Simulation summary

Crystal, Space group, Theory, Result
CuCd2InSe4, Cm, r2SCAN+rVV10, unit cell volume 419.8 Å³; number of atoms in the cell 16
Hg4MgS4Se, R3m, HISS, volume of the conventional unit cell (hexagonal axes) 765.0 Å³; number of formula units Z 3
La6PdIn2, P-62m, HISS, unit cell volume 295.3 Å³; number of formula units Z 1
Pt3Al4, R-3m, DFT (PBEsol), unit cell volume (hexagonal axes) 322.9 Å³; number of atoms in the cell 21